Al2 As1 Sb1 (#65)
functional: PET-OMAD-S (machine-learned potential)
conventional cell volume: 434.7 Å³
number of formula units Z: 4
volume per atom: 27.17 Å³

ordered In₀.₂₅Ga₀.₇₅N (#8)
functional: r²SCAN
conventional cell volume (48 atoms): 590.9 Å³
volume per atom: 12.31 Å³

CeTe (Fm-3m)
functional: r2SCAN+rVV10
conventional cell volume (Z = 4): 263.0 Å³

Al1 Fe7 (#225)
functional: r²SCAN
remark: doubtful
conventional cell volume (Z = 4): 388.6 Å³

C₁₂H₁₀Br₃N₃O₂ (#2)
functional: r2SCAN+rVV10
conventional cell volume (Z = 2): 681.6 Å³

MgHgSi2S5O (P1)
functional: PBEsol
conventional cell volume (Z = 1): 173.5 Å³

rock-salt ScSb (#225)
functional: PBEsol
conventional cell volume: 195.4 Å³
number of atoms in the cell: 8

Al1 Cu2 Ga1 O4 (#164)
functional: LDA
conventional cell volume: 81.40 Å³
number of formula units Z: 1
volume per atom: 10.17 Å³

N1 Sc2 (#186)
functional: PET-OMat-S (machine-learned potential)
conventional cell volume (Z = 2): 97.30 Å³
volume per atom: 16.22 Å³

Cd1 Li2 Pd1 (#225)
functional: r²SCAN
conventional cell volume: 240.0 Å³
number of atoms in the cell: 16

In3GaSe4 (P3m1)
functional: PET-OMat-S+D3(BJ) (machine-learned potential)
conventional cell volume (8 atoms): 224.3 Å³

Cu2 Ni1 O4 Si1 (#10)
functional: PBE0
conventional cell volume (8 atoms): 80.54 Å³
volume per atom: 10.07 Å³

Al1 In3 P2 Sb2 (#156)
functional: PBEsol
conventional cell volume: 227.0 Å³
number of atoms in the cell: 8

Hf2 N2 S1 (#71)
functional: PBEsol
conventional cell volume (10 atoms): 161.9 Å³

Au1 Pd1 (#129)
functional: PBE
conventional cell volume: 66.40 Å³
number of atoms in the cell: 4
volume per atom: 16.60 Å³

BaMnF6 (R-3)
functional: r2SCAN+U
conventional cell volume (hexagonal axes): 352.6 Å³
number of formula units Z: 3
volume per atom: 14.69 Å³

Mg1 Sn1 Ta2 (#123)
functional: WC
conventional cell volume (Z = 1): 74.81 Å³

ordered Mg₀.₂₅Zn₀.₇₅Se (#215)
functional: WC
conventional cell volume (8 atoms): 186.1 Å³

Fe2 O3 (#167)
functional: MACE-MPA-0 (machine-learned potential)
conventional cell volume (hexagonal axes): 327.2 Å³
number of formula units Z: 6

Br3 Li2 Rb1 (#71)
functional: r2SCAN+rVV10
conventional cell volume: 322.6 Å³
number of formula units Z: 2

cubic ZrO₂
functional: BLYP
conventional cell volume: 138.9 Å³
number of formula units Z: 4
volume per atom: 11.58 Å³

ordered AgI₀.₂₅Cl₀.₇₅ (#221)
functional: LDA
conventional cell volume: 169.1 Å³
number of atoms in the cell: 8

Ba1 K1 P1 (#216)
functional: HSE06
conventional cell volume: 444.2 Å³
number of atoms in the cell: 12

Nb2 Sc1 Si1 (#123)
functional: HSE06
conventional cell volume: 69.22 Å³
number of atoms in the cell: 4

Mn3 N1 Rh1 (#221)
functional: PET-OMat-S (machine-learned potential)
conventional cell volume: 59.58 Å³
number of atoms in the cell: 5
volume per atom: 11.92 Å³

O1 Ti6 (#65)
functional: WC
conventional cell volume (Z = 2): 204.7 Å³
volume per atom: 14.62 Å³

Ag2 Hg1 Se3 Sn1 Te1 (#1)
functional: r2SCANh
conventional cell volume (Z = 1): 235.7 Å³

Lu5 Sn3 (#193)
functional: r²SCAN
conventional cell volume (Z = 2): 418.2 Å³

Sr3PdAs4 (Immm)
functional: PET-OMAD-S (machine-learned potential)
conventional cell volume (Z = 2): 421.9 Å³

SnSi2CGe2 (Imm2)
functional: PBE
conventional cell volume: 238.7 Å³
number of formula units Z: 2

Ce1 Se3 Yb1 (#63)
functional: PET-OMat-S (machine-learned potential)
conventional cell volume: 533.0 Å³
number of formula units Z: 4

Bi5 Ir5 Ta4 (#82)
functional: MACE-MPA-0+D3(BJ) (machine-learned potential)
conventional cell volume (28 atoms): 619.3 Å³
volume per atom: 22.12 Å³